trigonal Al8La3Ba (P3m1) was studied in PBEsol, where its lowest zone-center optical phonon frequency (negative if imaginary) equals 82.69 cm^-1, its phonon-limited basal-plane resistivity at 300 K equals 77.51 μΩ·cm, its c-axis electron-phonon resistivity at 300 K equals 66.30 μΩ·cm, its electron-phonon coupling constant λ equals 0.721 and its electronic mean free path at T = 300 K equals 2.705 nm.
orthorhombic Al2La2ZnMg (Immm) was studied in HSE06, where its lowest zone-center optical phonon frequency (negative if imaginary) equals 81.44 cm^-1.
D022 Ni3W was studied in HSE06, where its lowest zone-center optical phonon frequency (negative if imaginary) equals 176.5 cm^-1.
Zn3SeC3 (P-6m2) was studied in PBEsol, where its lowest zone-center optical phonon frequency (negative if imaginary) equals -341.5 cm^-1.